amorphous SiNO (atomic ratio Si:N:O = 40:40:20), Se dopant on a N site (Se_N) / DFT-HSE06 (remark: this method missed its lab check in oxides; a learned potential made the glass) / standard deviation over sites of the vertical charge transition level above the VBM, charge 0 to -1: 1.21 eV
amorphous La2Hf2O7, H on O's site / DFT-HSE06 (remark: this method missed its lab check; a learned potential made the glass; only 2 of 6 sites gave a value) / standard deviation over sites of the vertical charge transition level above the VBM, charge 0 to +1: 0.09 eV / standard deviation over sites of the vertical charge transition level above the VBM, charge -1 to 0: 0.96 eV
amorphous Si3N4, antisite Si on the N site (Si_N) / DFT-HSE06 (remark: this method missed its lab check in oxides; a learned potential made the glass) / standard deviation over sites of the vertical charge transition level above the VBM, charge +2 to +1: 1.00 eV / standard deviation over sites of the vertical charge transition level above the VBM, charge 0 to +1: 0.43 eV / standard deviation over sites of the vertical charge transition level above the VBM, charge 0 to -1: 0.46 eV / standard deviation over sites of the vertical charge transition level above the VBM, charge -1 to 0: 0.57 eV
amorphous InGaZnO (atomic ratio In:Ga:Zn:O = 14.3:14.3:14.3:57.1), As dopant on a Ga site (As_Ga) / DFT-HSE06 (remark: this method missed its lab check; a learned potential made the glass; only 2 of 6 sites gave a value) / standard deviation over sites of the vertical charge transition level above the VBM, charge +1 to 0: 0.20 eV
amorphous TeO (atomic ratio Te:O = 33.3:66.7), Ti dopant on a Te site (Ti_Te) / DFT-HSE06 (remark: this method missed its lab check; a learned potential made the glass; only 2 of 6 sites gave a value) / standard deviation over sites of the vertical charge transition level above the VBM, charge -2 to -1: 0.28 eV
amorphous GeO (atomic ratio Ge:O = 33.3:66.7), C dopant on a Ge site (C_Ge) / DFT-HSE06 (remark: this method missed its lab check; a learned potential made the glass) / standard deviation over sites of the vertical charge transition level above the VBM, charge +1 to 0: 0.95 eV
amorphous SiNO (atomic ratio Si:N:O = 36.4:18.2:45.5), La dopant on a Si site (La_Si) / DFT-HSE06 (remark: this method missed its lab check in oxides; a learned potential made the glass; HSE06 spreads holes too much in silica; only 3 of 6 sites gave a value) / standard deviation over sites of the vertical charge transition level above the VBM, charge -1 to 0: 0.26 eV
amorphous LaAlO (atomic ratio La:Al:O = 20:20:60), Zr dopant on a La site (Zr_La) / DFT-HSE06 (remark: this method missed its lab check; a learned potential made the glass; only 2 of 6 sites gave a value) / standard deviation over sites of the vertical charge transition level above the VBM, charge +1 to 0: 0.16 eV